| formula | symmetry | functional | energy above hull [meV/atom] | density [g/cm³] |
|---|---|---|---|---|
| MgCoMn3O8 | R-3m, no. 166 | r²SCAN+U | 51 | 4.38 |